First-principles data

Formula; Space group; Theory; Unit cell volume (32 atoms) [Å³]
NaTaF6 (sodium hexafluorotantalate); Fm-3m, no. 225; r2SCAN; 582.7